monoclinic CrCuCaTe<sub>3</sub> (P2<sub>1</sub>/m, monoclinic); r²SCAN+rVV10; mean local plus induced spin moment per Cr atom: 3 μB
trigonal IrBiYO<sub>6</sub> (P-31c, trigonal); r²SCAN; mean local plus induced spin moment per Ir atom: 2.67 μB